compound, space group, functional, result
spinel zirconium(IV) nitride, -, PET-OMat-S (machine-learned potential), conventional cell volume (Z = 8) 768.7 Å³
Ga₄B₃Sb₇, R3m, r2SCAN, "conventional cell volume (hexagonal axes, 42 atoms) 1012 Å³"
NaBrF₆, R-3m, PBEsol, conventional cell volume (hexagonal axes) 330.4 Å³; number of atoms in the cell 24; volume per atom 13.77 Å³
Cd₅Cu, Pmmm, r2SCAN, conventional cell volume 119.0 Å³; number of atoms in the cell 6; volume per atom 19.84 Å³
Be₂Ge₂PBi₃, C2, PBEsol, conventional cell volume (Z = 2) 393.8 Å³
RbTiSe₂, C2/c, PBEsol, conventional cell volume 502.1 Å³; number of atoms in the cell 16
SrRh2As2, P21/c, MACE-MPA-0 (machine-learned potential), conventional cell volume 412.7 Å³; number of formula units Z 4
ZnTe, F-43m, r2SCAN, conventional cell volume 228.4 Å³; number of formula units Z 4